Simulation summary

compound; space group; functional; remark; result
CaCsAt3; P6_3/mmc; DFT-PBEsol; -; volume of the conventional unit cell (Z = 2) 475.2 Å³
Ir3Ta2Hf3; P6_3/mcm; DFT-PBE; -; "volume of the conventional unit cell 294.1 Å³; number of formula units Z 2; volume per atom 18.38 Å³"
Ta2Se; P4/nmm; rVV10; -; volume of the conventional unit cell (Z = 2) 118.5 Å³
AlIn2N2As; P3m1; SevenNet-0 (machine-learned potential); -; volume of the conventional unit cell (Z = 1) 103.0 Å³
Hg5SSe4; R3m; PET-MAD-S 1.6 (machine-learned potential); -; "volume of the conventional unit cell (hexagonal axes) 871.3 Å³; number of formula units Z 3"
TiNb6V; Cmmm; DFT-r2SCAN; -; "volume of the conventional unit cell 280.3 Å³; number of atoms in the cell 16"
AgPdSc2; Fm-3m; DFT-HSE06; -; "volume of the conventional unit cell 305.0 Å³; number of formula units Z 4"
Zr2CaBaO6; Pm; SevenNet-l3i5 (machine-learned potential); -; "volume of the conventional unit cell 151.4 Å³; number of formula units Z 1"
Pd5Nb4; I4/mmm; DFT-r2SCAN; -; volume of the conventional unit cell (Z = 2) 290.0 Å³
Ca3Ni7Si2; R-3m; DFT-r2SCAN; -; "volume of the conventional unit cell (hexagonal axes) 524.9 Å³; number of formula units Z 3"
Mo5GeB2; I4/mcm; DFT-r2SCAN; -; volume of the conventional unit cell (32 atoms) 411.2 Å³
ordered In0.5Ga0.5Se; Imma; DFT-r2SCAN; -; "volume of the conventional unit cell (32 atoms) 740.8 Å³; volume per atom 23.15 Å³"
Pb2WMoHf4; P4/mmm; DFT-PBEsol; -; volume of the conventional unit cell (8 atoms) 159.5 Å³
hexagonal close-packed Ni; -; DFT-PBE; -; "volume of the conventional unit cell (2 atoms) 21.83 Å³; volume per atom 10.91 Å³"
ZnMgSi2N4; I-4; DFT-PBEsol; doubtful: it relaxed to a cell whose proportions differ from the given one's by over 8%; "volume of the conventional unit cell 166.7 Å³; number of atoms in the cell 16; volume per atom 10.42 Å³"
Ti2CrMnIr2Al2; P-4m2; DFT-r2SCAN; -; "volume of the conventional unit cell 110.8 Å³; number of atoms in the cell 8"
CeAu2In; Fm-3m; AM05; -; "volume of the conventional unit cell (16 atoms) 341.7 Å³; volume per atom 21.36 Å³"
CdNaAs; Pnma; HSE06+D3; -; "volume of the conventional unit cell 254.6 Å³; number of formula units Z 4; volume per atom 21.22 Å³"
In2BeS4; I-42m; DFT-r2SCAN; -; "volume of the conventional unit cell 319.6 Å³; number of formula units Z 2; volume per atom 22.83 Å³"
B2 FeCo; Pm-3m; EAM (force field); -; "volume of the conventional unit cell (2 atoms) 22.75 Å³; volume per atom 11.37 Å³"
Ti3CN2; C2/c; MACE-MPA-0 (machine-learned potential); -; volume of the conventional unit cell (24 atoms) 232.3 Å³
CuPt4; R-3m; DFT-PBEsol; -; "volume of the conventional unit cell (hexagonal axes, Z = 3) 215.8 Å³; volume per atom 14.39 Å³"
MnCoPt2Ni4; Pmm2; PET-OMat-S (machine-learned potential); -; "volume of the conventional unit cell 99.53 Å³; number of atoms in the cell 8"
NiZrSi; P-62m; DFT-r2SCAN; -; volume of the conventional unit cell (9 atoms) 133.9 Å³
Sn2Ge3; Cm; DFT-r2SCAN; -; "volume of the conventional unit cell 550.2 Å³; number of formula units Z 4"
UYPb2O8; Cmmm; DFT-r2SCAN; -; volume of the conventional unit cell (24 atoms) 361.0 Å³
Ag2H2OTe; Pm; DFT-PBE; -; "volume of the conventional unit cell (Z = 1) 111.9 Å³; volume per atom 18.65 Å³"
RuFe2Si2; C2/m; DFT-PBE; -; volume of the conventional unit cell (20 atoms) 231.2 Å³
GeSi11; P3m1; WC; -; "volume of the conventional unit cell 247.3 Å³; number of formula units Z 1"
GeBi2SeTe3; Imm2; PET-MAD-S 1.6 (machine-learned potential); -; volume of the conventional unit cell (Z = 2) 467.1 Å³
C12H4F4At2O2; P-1; PET-MAD-S 1.6+D3(BJ) (machine-learned potential); -; "volume of the conventional unit cell 333.2 Å³; number of formula units Z 1; volume per atom 13.88 Å³"
fluorite-type CoSi2; Fm-3m; DFT (LDA); -; volume of the conventional unit cell (12 atoms) 146.4 Å³